DFT results

1. Ni2TiAl (Fm-3m): vdW-DF-cx heat of formation -0.64 eV atom⁻¹
2. Cu2BiLaO2S2 (P4mm): r2SCAN meta-GGA (remark: signs depend on the cell's orientation) frequency-doubling coefficient d31 75.2 pm/V, frequency-doubling coefficient d33 -47.3 pm/V
3. CdAuMg2Ba (I4mm): HSEsol+SOC mean density of states in a window of roughly ±0.4 eV centred on EF 0.567 states/eV per atom
4. CaMg5Sn6 (C2/m), 119Sn Mössbauer spectrum: r2SCAN meta-GGA mean IS (vs. CaSnO3 or SnO2) 2.35 mm/s
5. InGaPSb (R3m): r2SCAN meta-GGA cell volume per atom 27.3 Å³ per atom
6. tau-Co23B6: r2SCAN meta-GGA shear modulus of elasticity 82 GPa, Young's modulus 221 GPa
7. MoK2O3S (C2/m), (100) slab, terminated by K over O, from the bulk band edges: HSE06 hybrid DFT surface EA 0.60 eV
8. KInTe2 (I4/mcm): derived from AMSET without the carriers' screening of phonons (r2SCAN's bands fitted to HSE06's, with spin-orbit coupling), and from the phonons' Boltzmann equation (r2SCAN+rVV10) peak p-type ZT at 300 K with the calculated lattice thermal conductivity 0.1208